DFT results

crystal, space group, method, result
YRhZnSi, No. 63, DFT (r2SCAN), unit cell volume 289.3 Å³; number of atoms in the cell 16
PtCoNi4, No. 47, DFT (r2SCAN), unit cell volume 69.01 Å³; number of atoms in the cell 6
Li2NdSb2, No. 129, DFT (r2SCAN), unit cell volume (Z = 2) 234.3 Å³; volume per atom 23.43 Å³
Rh5Pt, No. 65, r2SCAN+rVV10, cell volume (12 atoms) 166.0 Å³
Pr2O2Te (praseodymium oxytelluride), No. 139, hybrid DFT (HSE06), unit cell volume (10 atoms) 217.9 Å³
pyrite-type palladium diarsenide, -, DFT (r2SCAN), conventional cell volume (12 atoms) 219.1 Å³; volume per atom 18.26 Å³
HfZrS4, No. 12, HSE06+D3, cell volume V 552.0 Å³; number of formula units Z 4
PbF3, No. 148, DFT (PBE), "cell volume (hexagonal axes, 24 atoms) 540.2 Å³; volume per atom 22.51 Å³"